r2SCAN with HSE06 band edges gives the Mn_Dy defect in Dy₂OS₂ (Pnma) (4c site (0.16, 0.25, 0.76)) (remark: 4f levels left out) a transition level above valence band (+1/0) of 0.94 eV, a transition level below conduction band (+1/0) of 2.19 eV, a transition level above valence band (0/-1) of 1.24 eV and a transition level below conduction band (0/-1) of 1.89 eV.

r2SCAN with HSE06 band edges predicts that the Brᵢ defect in Li₆NBr₃ (Ibca) has a transition level above valence band (+1/0) of 1.07 eV, a transition level below conduction band (+1/0) of 2.41 eV, a transition level above valence band (0/-1) of 1.22 eV and a transition level below conduction band (0/-1) of 2.27 eV.

r2SCAN with HSE06 band edges predicts that Ga vacancy in CdGaON (Pca21) has a transition level above valence band (+3/+1) of 1.07 eV, a transition level below conduction band (+3/+1) of 0.58 eV, a transition level above valence band (+1/0) of 1.63 eV and a transition level below conduction band (+1/0) of 0.02 eV.

DD-RSH-CAM gives the Al_Ge defect in Sn₃GeO₈ (Immm) (remark: further charges may be stable) a transition level above valence band (0/-1) of 1.82 eV and a transition level below conduction band (0/-1) of 2.38 eV.

r2SCAN+rVV10 with HSE06 band edges predicts that the Vac_Mo defect in 2H-MoSe₂ has a transition level above valence band (+1/0) of 0.07 eV, a transition level below conduction band (+1/0) of 1.32 eV, a transition level above valence band (0/-1) of 0.46 eV, a transition level below conduction band (0/-1) of 0.94 eV, a transition level above valence band (-1/-2) of 0.98 eV and a transition level below conduction band (-1/-2) of 0.41 eV.

r2SCAN+rVV10 with HSE06 band edges gives the Vac_Cu defect in Cu₂InAlTe₄ (I-42m) a transition level above valence band (0/-1) of 0.05 eV and a transition level below conduction band (0/-1) of 1.15 eV.

r2SCAN+rVV10 with HSE06 band edges gives the F_S defect in Tl₂SiS₃ (P-1) (crystallographic site 2i, (x, y, z) = (0.3, 0.75, 0.6)) a transition level above valence band (+1/-1) of 2.15 eV and a transition level below conduction band (+1/-1) of 0.49 eV.

PBE0 predicts that Ca on Al's site next to Mg on Al's site in wurtzite AlN (P63mc) has a transition level above valence band (+1/0) of 0.73 eV, a transition level above valence band (0/-1) of 1.28 eV and a transition level above valence band (-1/-2) of 2.30 eV.